DFT results

We ran GGA-PBEsol on Ba₂SiS₄ (barium thiosilicate) [#11] (on the lattice of Sr2SiS4) and found that its lowest Γ-point phonon frequency excluding acoustic modes (imaginary reported as negative) is 63.33 cm^-1.

We ran r²SCAN on SrB4S7 [Pmn21] and found that its max. EO coefficient rij is 1.88 pm/V, its max. electro-optic FOM (n³r) is 27.7 pm/V and its maximum n³r/ε with ε along the applied field is 2.47 pm/V.

We ran r2SCAN with HSE06 band edges on the Cl_O defect in Nb₂Li₈O₉ [#2] (site 2i at 0.42 0.36 0.06, in the growth that favours it most) (remark: further charges may be stable) and found that its ΔEf(q = 0) with the Fermi energy at the VBM is 2.05 eV.

When WSi₂ deposited on Si(111), with O segregation is calculated with r2SCAN with HSE06 band edges (remark: this method failed its lab check), the Ec − EF at the interface is 0.44 eV and the EF − Ev at the interface is 0.68 eV.

We ran r²SCAN on GaIn₂Au₃ [#15] and found that its Im ε_inter at ħω = 3 eV is 5.7 and its Im ε_inter at ħω = 5 eV is 3.5.

When an isolated sheet of PtSe₂Br₂ [#12] (1 layer) is calculated with G0W0+BSE, the electron–hole binding energy of the lowest direct excitonic state is 0.452 eV and the lowest bright exciton energy is 1.814 eV.

We ran r2SCAN+rVV10 on the V_S⁰ defect in Bi₃SbS₆ [#11] (site 2e at 0.23 0.25 0.26, S-rich) and found that its unrelaxed defect formation energy is 1.92 eV and its total moment difference (final − initial) is 0.0 μB.

When Fm-3m Ir2P(110) on Pnma Tl2BeF4(001) is calculated with r2SCAN+rVV10, the shortest distance across the interface is 2.29 Å and the interfacial dipole energy is 1.02 eV.

When InNiRhZr [#216] is calculated with LDA, the density of electronic states g(E) within roughly 0.2 eV on either side of the Fermi level is 0.748 states/eV per atom and the mean carrier speed at the Fermi energy is 3.715 10⁵ m/s.

We ran AM05+U on TiWO₄ [#109] and found that its density of electronic states g(E) within roughly 0.4 eV on either side of the Fermi level is 0.493 states/eV per atom.

We ran r²SCAN on Ga₄Ni₄Ca [#137] and found that its DOS at the Fermi level is 0.61 per eV per atom.

When a sheet of Hf2TaSe6 [C2/m] (2 layers) is calculated with LDA (remark: doubtful), the WF is 5.23 eV.